First-principles data

Crystal & Space group & Case & Functional & Remark & Result \\
\hline
TcAlGe & I4mm & - & r2SCAN meta-GGA & - & shear modulus 150 GPa; Young's modulus 356 GPa; Poisson ratio 0.19; density 7.75 g/cm³; hydrostatic bulk modulus 189 GPa; universal anisotropy index 0.11 \\
Cs2(UO2)2(SeO4)3 & P-421m & - & r2SCAN meta-GGA & - & field gradient Vzz (U) 99.3 ×10²¹ V/m²; field gradient's asymmetry (U) 0.04 \\
RbSmP4O12 & C2/c & - & r2SCAN meta-GGA & - & mean phonon frequency (Rb) 73 cm-1; mean phonon frequency (Sm) 139 cm-1; mean phonon frequency (P) 641 cm-1; mean phonon frequency (O) 525 cm-1 \\
In2AlGaSe6 & R3m & 2 + 2 superlattice & rev-vdW-DF2 & - & hole mass (harmonic mean over directions) 0.822 m_e \\
Sr2Pd4Sn3Ge & P-4m2 & - & r2SCAN meta-GGA & - & absorption of a small sphere in water (400 to 700 nm) 39 μm²/μm³; absorption of a small sphere in water (700 to 1350 nm) 3.7 μm²/μm³ \\
Ca3Au4Zn4 & Immm & - & r2SCAN meta-GGA & - & absorption of a small sphere in water (400 to 700 nm) 26 μm²/μm³; absorption of a small sphere in water (700 to 1350 nm) 3.3 μm²/μm³ \\
Ba8In8O19 & Cm & Ba vacancy, site 4b at 0.02 0.36 0.99 & r2SCAN with HSE06 band edges & further charges may be stable & transition level above valence band (0/-2) 1.23 eV; transition level below conduction band (0/-2) 1.29 eV \\
Ba6PdAg2N & P21/c & - & r2SCAN meta-GGA & - & plasma frequency 1.63 eV; rms Fermi velocity 2.25 ×10⁵ m/s; resistivity times mean free path 44.9 ×10⁻¹⁶ Ω m²; lowest plasma frequency 1.54 eV; highest plasma frequency 1.75 eV; resistivity times mean free path along best axis 39.2 ×10⁻¹⁶ Ω m² \\
OsC2O2I2 & Pbca & - & HSE06 hybrid DFT & - & calculated band gap 3.12 eV \\
LaCoAl2 & Cmcm & - & r2SCAN meta-GGA & - & shear modulus 44.2 GPa; Young's modulus 111 GPa; Poisson ratio 0.25; density 5.50 g/cm³; hydrostatic bulk modulus 66.5 GPa; universal anisotropy index 1.4 \\
C16H14CaN2O4 & C2/c & - & HSE06 hybrid DFT & - & calculated band gap 3.62 eV \\
LiCuO & I41/acd & - & r2SCAN meta-GGA & - & density 4.35 g/cm³; energy above competing phases 47 meV/atom \\
PdBr4Cl & P-1 & - & r2SCAN+rVV10 shifted to the HSE06 gap & - & refractive index at 589 nm (at 38° from b) 2.78; refractive index at 589 nm (at 54° from a) 3.13; refractive index at 589 nm (at 35° from c) 4.16 \\
C16H13BrO2 & Cc & - & r2SCAN+rVV10 & - & mean Bader charge (C) 0.10 e; mean Bader charge (H) 0.06 e; mean Bader charge (O) -1.16 e; mean Bader charge (Br) -0.07 e \\
Ga2SnBi & P21/m & - & r2SCAN+rVV10 & - & permittivity at 633 nm (ε1) -34; permittivity at 633 nm (ε2) 15 \\
SrCaMnNbO6 & I-4m2 & - & r2SCAN+U & - & nearest neighbours (Mn–O) 1.90 Å; nearest neighbours (Nb–O) 1.96 Å; nearest neighbours (Ca–O) 2.74 Å; nearest neighbours (Sr–O) 2.74 Å \\
Rb2IF & P4/nmm & - & r2SCAN shifted to the HSE06 gap + SOC & - & refractive index at 589 nm (across c) 1.67; refractive index at 589 nm (along c) 1.65 \\
RbCo2As2 & I4/mmm & - & r2SCAN meta-GGA & - & quadrupole coupling size (Co) 13.3 MHz; highest NQR line (Co) 2.85 MHz; field gradient Vzz (As) -4.31 ×10²¹ V/m²; field gradient's asymmetry (As) 0.00; quadrupole coupling size (As) 32.4 MHz; highest NQR line (As) 16.2 MHz \\
VMn4Ga3 & P4/mmm & - & r2SCAN meta-GGA & - & mean Bader charge (V) 0.61 e; mean Bader charge (Mn) 0.15 e; mean Bader charge (Ga) -0.40 e \\
Au2Zn7 & P-3m1 & - & r2SCAN meta-GGA & - & width of hyperbolic range 0.00 eV; mean interband ε2 from 800 to 2500 nm 34 \\
interface of β-AlxIn1−xGaO3 (x = 0.5) with β-Al0.25In0.5Ga1.25O3 on β-In0.25Ga1.75O3(010) & - & - & a dielectric-dependent hybrid + SOC & this method failed a lab check: barrier for holes & hole barrier from the first layer into the second 0.046 eV \\
La8CoRh2Au & P2/m & - & r2SCAN meta-GGA & - & states at Fermi level with spin-orbit coupling 0.77 per eV per atom \\
Be0.7B0.3O0.84N0.21/GaN gate stack & - & - & r2SCAN with hybrid band edges & a learned potential made the glass; this method failed a lab check: barrier for electrons & electron barrier 3.631 eV \\
weberite-type La3TaO7 & - & - & r2SCAN + SOC & - & valence spin splitting 0.00 meV; valence spin splitting coefficient α 0.00 eV Å; conduction spin splitting 0.00 meV; conduction spin splitting coefficient α 0.00 eV Å \\
La3RhPd & P21/c & - & r2SCAN meta-GGA & - & field gradient Vzz (Rh) -7.03 ×10²¹ V/m²; field gradient's asymmetry (Rh) 0.74; field gradient Vzz (Pd) 7.99 ×10²¹ V/m²; field gradient's asymmetry (Pd) 0.92; quadrupole coupling size (Pd) 128 MHz; highest NQR line (Pd) 34.2 MHz \\
Cs2RbP2 & C2/c & - & r2SCAN+rVV10 & - & site moments (Cs) 0.03 μB; site moments (P) 0.15 μB \\
CuHg2GaTe4 & I-4 & - & r2SCAN+rVV10 & - & mean Bader basin volume (Cu) 17.0 Å³; mean Bader basin volume (Hg) 29.2 Å³; mean Bader basin volume (Ga) 18.4 Å³; mean Bader basin volume (Te) 37.6 Å³ \\
BaPr2Sc2O7 & P42/mnm & Sc vacancy defect, at the allowed chemical potentials that minimize its formation energy & r2SCAN with HSE06 band edges & - & formation energy with Fermi level in mid gap 1.65 eV \\
CdZn3Se3Te & P3m1 & [11-20] axis strained uniaxially by +0.75% & Stillinger-Weber (force field) & - & lowest optical phonon at the zone centre (negative if imaginary) 44.37 cm⁻¹ \\
cubic PtAl (100)/monoclinic ZrO2 (11-1) contact & - & - & r2SCAN+rVV10 with HSE06 band edges & this method failed a lab check: a barrier's change between two metals on one substrate & electron barrier 1.59 eV; hole barrier 3.61 eV \\
Ti3V13 & Amm2 & - & r2SCAN meta-GGA & - & magnetisation 0.14 T; spin polarisation at Fermi level 3 % \\
Fm-3m RbF(100) on R-3m RbTmS2(10-11) & - & - & r2SCAN+rVV10 with HSE06 band edges & 4f levels left out & valence offset (film less substrate) -2.42 eV; conduction offset (film less substrate) 2.14 eV \\